Calculated properties

Sr2ZnO2ClBr in No. 107 | GAM | lowest zone-centre optic mode frequency (negative when imaginary): 69.49 1/cm | average high-frequency dielectric constant: 3.633 | isotropically averaged refractive index n(λ → ∞): 1.906 | ne − no: -0.025
orthorhombic TiSi(210)/orthorhombic BaAg2(011) interface, lattice match 3 | r2SCAN+rVV10 | ideal work of separation (W_sep): 1.37 J/m2 | d_min (film–substrate): 2.51 Å | work function of TiSi minus that of BaAg2: 2.21 eV
Li5Sc2Ti6C3 in No. 166 | GGA-PBEsol | density ρ: 2.82 g/cc | decomposition energy (negative if stable): 36 meV per atom | DOS at the Fermi level: 0.75 per eV per atom
FrK3Cl4 in No. 65 | HSE | lattice parameter a: 9.348 Å | b-axis lattice constant: 13.18 Å | unit cell dimension c: 4.636 Å | density ρ: 2.804 g/cc | mean nearest-neighbor separation: 3.221 Å
Cu2MnGaSe4 in No. 121, Ge substituting for Ga (Ge_Ga), 1 in every 4 substituted | GGA-PBEsol | substitutional energy: 0.78 eV
MgSn2Bi2 in No. 36, with the lattice vectors of MgSn2Sb2 | GGA-PBEsol | lowest zone-centre optic mode frequency (negative when imaginary): 18.95 1/cm
Cs4Li4Te3Se in I4mm | r²SCAN | volume: 34.0 Å³/atom
Ni8Al2Si in No. 12 | r²SCAN | volume-normalized absorption cross section of a small nanosphere in water (400–700 nm): 22 μm²/μm³ | volume-normalized absorption cross section of a small nanosphere in water (700–1350 nm): 4.6 μm²/μm³
Ag10Si4O13 in No. 2 | r²SCAN | K0: 73 GPa
Cu2HgSiTe3Se in No. 8, p-type carriers | HSE06 + spin-orbit coupling | thermopower S with 1e+18 carriers/cm³ at room temperature: 359 μV/K | thermopower S with 1e+19 carriers/cm³ at room temperature: 181 μV/K | thermopower S with 1e+20 carriers/cm³ at room temperature: 83 μV/K | thermopower S with 1e+21 carriers/cm³ at room temperature: 36 μV/K
Mn3WO6 in No. 148, uniaxial [11-20] strain of -0.5% | PET-OMat-S (machine-learned potential) (remark: not the ground state) | strain energy: 0.113 meV per atom | σ_uniaxial (tensile > 0): -0.593 GPa
Zn4AsNI2 in No. 82 | r²SCAN | n-type DOS effective mass: 0.16 m0 | conduction-band effective DOS at room temperature: 1.7e+18 per cm³ | energy separation to the next conduction band: 1.00 eV | hole effective mass: 0.76 m0 | hole density-of-states effective mass: 1.5 m0 | NV (300 K): 4.8e+19 per cm³